First-principles data

We ran HSE on monoclinic Na3CeMn2Se6 (space group C2/m, monoclinic) and found that its calculated single-spin-channel band gap is 2.28 eV.

We ran r²SCAN on the (111) surface of Pd5AlP (space group P4/mmm) and found that its surface energy is 1.63 J m-2.

When rhombohedral BiFeO3 (space group R3c, rhombohedral) (-1% uniaxial strain along [0001]) is calculated with GGA-PBEsol, the wavenumber of the lowest-lying optical phonon at the Brillouin zone centre (negative if imaginary) is 90.91 cm⁻¹.

When AgInSeS (space group Cc) (at 300 K) is calculated with r²SCAN+rVV10, the cutoff frequency for 50% of the phonon heat transport is 33 cm⁻¹ and the cutoff frequency for 90% of the phonon heat transport is 111 cm⁻¹.

When Ta2NiRuSn2 (space group I-42d) (at 600 K) is calculated with r²SCAN, the phonon frequency below which 50% of the heat is carried for a grain size of 100 nm is 71 cm⁻¹ and the phonon frequency below which 90% of the heat is carried for a grain size of 100 nm is 149 cm⁻¹.

We ran r²SCAN+SOC on rhombohedral K4RuH6 (space group R-3c, rhombohedral) and found that its spin-splitting energy ΔE (VB) is 0.00 meV, its α (VB spin splitting) is 0.00 eV Å, its SOC-induced conduction-band spin splitting is 0.00 meV and its linear spin-splitting coefficient of the conduction band is 0.00 eV Å.

When orthorhombic Rh3Ga (space group Imm2, orthorhombic) is calculated with r²SCAN, the Fermi-level density of states is 0.97 per eV per atom.

When the (103) α-MoB surface (top layer Mo, then Mo and B) is calculated with r²SCAN, the surface energy is 3.41 J m-2.

We ran HSE on a complex of germanium replacing silicon and germanium replacing silicon (Ge(Si)–Ge(Si)) in beta-Si3N4 and found that its metastable (0/-) acceptor level above the valence band is 5.54 eV, its metastable (0/-) acceptor level below the conduction band is 0.24 eV, its metastable (-/2-) double acceptor level above the valence band is 3.79 eV and its metastable (-/2-) double acceptor level below the conduction band is 1.98 eV.

When monoclinic LaSeO3Cl (space group P21/m, monoclinic) is calculated with GGA-PBEsol, the static dielectric constant ε0 is 9.4.

We ran r²SCAN+rVV10 on monoclinic (H5O2)(BF4) (space group P21/c, monoclinic) and found that its G-modulus is 9.6 GPa, its E is 24.9 GPa, its Poisson coefficient is 0.30, its ρ is 1.96 g/cm^3, its bulk modulus under hydrostatic loading is 20.3 GPa and its AU is 0.42.

When rhombohedral Li3Y3PaS8 (space group R-3m, rhombohedral) is calculated with r²SCAN, the calculated energy band gap is 0.27 eV.